Computed values

| crystal | space group | functional | remark | result |
|---|---|---|---|---|
| orthorhombic GeSi2O6 | C222 | PET-OMAD-S (machine-learned potential) | - | cell volume (18 atoms) 264.0 Å³ |
| YCoC | P42/mmc | PBEsol | - | cell volume 87.72 Å³; number of formula units Z 2 |
| orthorhombic Sr2SI2 | Ibam | LDA | doubtful: it relaxed to a cell whose proportions differ from the given one's by over 8% | cell volume (20 atoms) 699.3 Å³ |
| MgZn3Se2Te2 | Pm | r2SCAN | - | cell volume (8 atoms) 212.5 Å³; volume per atom 26.56 Å³ |
| FeGa3 | P42/mnm | r2SCAN | - | cell volume 248.5 Å³; number of atoms in the cell 16; volume per atom 15.53 Å³ |
| orthorhombic magnesium zinc oxide MgZnO2 | Amm2 | MACE-MPA-0 (machine-learned potential) | - | cell volume 238.5 Å³; number of formula units Z 6 |
| tetragonal zirconium niobium germanide Zr2NbGe2 | P4/mbm | r2SCAN+rVV10 | - | cell volume (10 atoms) 183.5 Å³; volume per atom 18.35 Å³ |
| trigonal potassium sodium titanium bromide KNaTiBr6 | P312 | r2SCAN+rVV10 | - | cell volume 291.7 Å³; number of formula units Z 1; volume per atom 32.41 Å³ |
| chalcopyrite CdSnAs2 | I-42d | r2SCAN+rVV10 | - | cell volume (16 atoms) 447.5 Å³ |
| trigonal GeSi2 | P3m1 | PBEsol | - | cell volume 125.0 Å³; number of atoms in the cell 6 |
| Cu3Nb(PO4)4 | Pm | r2SCAN | - | cell volume 303.8 Å³; number of atoms in the cell 24; volume per atom 12.66 Å³ |
| In3AlP2As2 | R3m | PBE | - | cell volume (hexagonal axes, 24 atoms) 634.1 Å³ |
| Hf4C3As | P63/mmc | r2SCAN | - | cell volume (16 atoms) 225.6 Å³ |
| hexagonal tungsten molybdenum sulfide WMoS4 | P-6m2 | rev-vdW-DF2 | - | cell volume 107.5 Å³; number of formula units Z 1; volume per atom 17.91 Å³ |
| Cs4Cu3Ag | Pmm2 | PET-OMAD-S (machine-learned potential) | doubtful: it relaxed to a cell whose proportions differ from the given one's by over 8% | cell volume (8 atoms) 296.8 Å³ |
| B2 MgAg | Pm-3m | PET-MAD-S 1.6 (machine-learned potential) | - | cell volume 35.94 Å³; number of formula units Z 1 |
| Cs2Ca2AsSb | P4mm | SevenNet-0+D3(BJ) (machine-learned potential) | - | cell volume (6 atoms) 234.5 Å³ |
| cubic ZnS | - | r2SCAN+D3(BJ) | - | cell volume (Z = 4) 154.1 Å³ |
| monoclinic Ti-Mo compound TiMo5 | P2/m | HSE03 | - | cell volume (6 atoms) 92.35 Å³ |
| cubic titanium silicide TiSi2 | Fm-3m | PET-MAD-S 1.6 (machine-learned potential) | - | cell volume 206.8 Å³; number of formula units Z 4; volume per atom 17.23 Å³ |
| monoclinic scandium germanide Sc3Ge | P2_1/m | r2SCAN | - | cell volume 172.2 Å³; number of atoms in the cell 8 |
| tetragonal zirconium vanadium nitride ZrV2N3 | I4/mmm | PBE | - | cell volume (Z = 2) 121.5 Å³ |
| hexagonal antiperovskite Ba3NSb | - | PBEsol | - | cell volume (10 atoms) 316.9 Å³ |
| tetragonal Pt-Zr compound Pt8Zr | I4/mmm | PBEsol | - | cell volume 277.6 Å³; number of formula units Z 2 |
| cubic barium rhodium niobium oxide Ba2RhNbO6 | Fm-3m | r2SCAN | - | cell volume 531.1 Å³; number of formula units Z 4 |
| orthorhombic sodium indium telluride NaInTe2 | Ibam | r2SCANh | - | cell volume (16 atoms) 514.1 Å³ |
| Tl6Cd2BiSb | Pm | PBEsol | - | cell volume (Z = 1) 275.7 Å³ |
| tetragonal platinum boride PtB | I4/mmm | PET-OMat-S (machine-learned potential) | - | cell volume 111.6 Å³; number of formula units Z 4 |
| CoCu3 | C2/m | MACE-MPA-0 (machine-learned potential) | - | cell volume 93.68 Å³; number of atoms in the cell 8 |
| cubic ordered Hf0.75Ti0.25Zn | Im-3m | HSE06 | - | cell volume 278.5 Å³; number of atoms in the cell 16; volume per atom 17.41 Å³ |
| C14H22Cl2Cu2N4O2 | P-1 | PET-OMat-S+D3(BJ) (machine-learned potential) | - | cell volume (Z = 1) 433.3 Å³ |
| tetragonal cesium potassium telluride CsKTe | P4_2/mmc | SG4 | - | cell volume 311.8 Å³; number of atoms in the cell 6 |